DFT results

| Compound | Symmetry | Functional | Remark | Result |
|---|---|---|---|---|
| NiZr2S4 | R-3m | r2SCAN+rVV10 | - | cell volume (hexagonal axes, 42 atoms) 860.6 Å³ |
| Ge3 Rh4 Sb1 | Pm | DFT (r2SCAN) | - | cell volume 128.6 Å³; number of formula units Z 1 |
| C3 Hf2 Sn3 Zr4 | C2/c | DFT (r2SCAN) | - | cell volume 855.8 Å³; number of atoms in the cell 48; volume per atom 17.83 Å³ |
| Ba2 Cl6 Sr1 | P-62m | DFT-PBEsol | - | cell volume 241.0 Å³; number of formula units Z 1; volume per atom 26.78 Å³ |
| Ir1 Pt1 Ta1 W1 | Pmm2 | DFT-PBE | - | cell volume 63.16 Å³; number of formula units Z 1 |
| body-centered cubic niobium | - | DFT (r2SCAN) | - | cell volume (2 atoms) 35.99 Å³ |
| Mg2 Pd1 | P6₂22 | EAM (force field) | doubtful: it relaxed to a cell whose proportions differ from the given one's by over 8% | cell volume 368.3 Å³; number of atoms in the cell 18 |
| Mg2 O6 Sb1 Y1 | R3 | PET-MAD-S 1.6 (machine-learned potential) | - | cell volume (hexagonal axes) 351.1 Å³; number of formula units Z 3; volume per atom 11.70 Å³ |
| Ir1 Pd4 Zn5 | P4/mmm | DFT-PBEsol | - | cell volume 136.5 Å³; number of atoms in the cell 10; volume per atom 13.65 Å³ |
| Dy2Ru2Sn | C2/c | DFT (r2SCAN) | - | cell volume 426.4 Å³; number of atoms in the cell 20 |
| trigonal lithium niobate | - | DFT-PBE | - | cell volume (hexagonal axes, Z = 6) 326.1 Å³ |
| C2 N2 Te3 | Pnma | r2SCAN+D3(BJ) | - | cell volume (Z = 4) 715.5 Å³ |